Calculated properties

crystal & space group & theory & result \\
\hline
Sr3Sc2O6 & I4/mmm & r²SCAN & unit-cell volume (22 atoms) 330.0 Å³ \\
MoSi2-type HfPd2 & - & N12 & unit-cell volume (Z = 2) 99.35 Å³ \\
CaLaCoNiAl4 & P21/m & r²SCAN & unit-cell volume (Z = 2) 302.2 Å³ \\
Zr3AlC2 MAX phase & - & HSE06 & unit-cell volume (Z = 2) 190.0 Å³ \\